Calculated properties

## C2H2CaO4 (P43212, no. 96)
r2SCAN+rVV10 results
field gradient Vzz (Ca): 2.98 ×10²¹ V/m²
field gradient's asymmetry (Ca): 0.34
quadrupole coupling size (Ca): 2.94 MHz
highest NQR line (Ca): 0.622 MHz
field gradient Vzz (H): 2.49 ×10²¹ V/m²
field gradient's asymmetry (H): 0.03

## R-3c InBO3(10-11) on P63/m Ca5P3O12F(10-11)
r2SCAN+rVV10 with HSE06 band edges results
valence offset (film less substrate): 0.06 eV
conduction offset (film less substrate): -2.73 eV

## La2NiS (Cmcm, no. 63)
r²SCAN results
bulk modulus: 58 GPa

## Na2FeCl2F4 (C2/m, no. 12)
r2SCAN+U results
distance to the next valence band of its spin: 0.31 eV

## Ti2MoPd3Ge3 (Amm2)
GGA-PBEsol results
lowest optical phonon at the zone centre (negative if imaginary): 98.53 cm⁻¹

## Ti2MnFe3 (R-3m, no. 166)
r²SCAN results
permittivity at 633 nm (ε1): -4.8
permittivity at 633 nm (ε2): 33

## GaAs0.8125Sb0.1875/gallium arsenide heterostructure grown on GaAs0.8125Sb0.1875(001)
HSE06+SOC results
electron barrier from the first layer into the second: -0.00515 eV
hole barrier from the first layer into the second: 0.155 eV
theoretical first layer's gap: 0.935 eV
theoretical second layer's gap: 1.08 eV

## Sr2Pt3Zn4Al (P-4m2)
r²SCAN results
interband ε2 (3 eV): 9.6
interband ε2 (5 eV): 5.1

## Cs3Cu2O4 (Cmcm, no. 63)
r²SCAN results
energy above hull: 9 meV/atom
cohesive energy: 3.52 eV/atom
density: 5.36 g/cm³

## Mg2Pt5Cu (I4/mmm, no. 139)
r²SCAN results
remark: metallic, and in good metals electrons carry most of the heat
electronic thermal conductivity by Wiedemann Franz at 300 K: 73 W/(m K)
bulk over shear modulus: 2.32
longitudinal sound speed: 4.44 km/s
transverse sound speed: 2.32 km/s
mean sound speed: 2.60 km/s
Debye temperature: 315 K
minimum lattice thermal conductivity: 0.84 W/(m K)

## VWCrMn (F-43m, no. 216)
r²SCAN results
colour CIELAB (L*): 81
colour CIELAB (a*): 0.00
colour CIELAB (b*): -1
colour CIELAB (C*): 1

## CaTi2O4 (Pnma, no. 62)
r2SCAN+U results
electron mass (along a): 2.0 m_e
electron mass (along b): 3.5 m_e
electron mass (along c): 8.0 m_e

## KCuCrF6 (P21/c)
r2SCAN+U results
electron density of states mass: 24 m_e
effective density of conduction states at 300 K: 3e+21 per cm³
distance to the next conduction band of its spin: 0.00 eV
hole density of states mass: 17 m_e
effective density of valence states at 300 K: 1.8e+21 per cm³
distance to the next valence band of its spin: 0.00 eV

## BaBeTe2 (I4/mcm, no. 140)
r2SCAN+rVV10 results
density: 5.71 g/cm³
energy above competing phases: 157 meV/atom
cohesive energy: 3.91 eV/atom

## amorphous Ga–As–Se (20 at.% Ga, 44 at.% As and 36 at.% Se)
r2SCAN+rVV10 results
remark: a learned potential made the glass
density: 4.71 g/cm³

## Ca2MgPd5Zn2 (P4/mbm, no. 127)
r²SCAN results
unscreened plasma energy of free electrons: 4.45 eV
least unscreened plasma energy over polarisations: 3.67 eV
lowest plasmon: 8.17 eV
plasmonic quality −ε1/ε2 at 633 nm: 0.70
sunlight absorbed by an opaque piece: 35 %
daylight through a 10 nm film: 36 %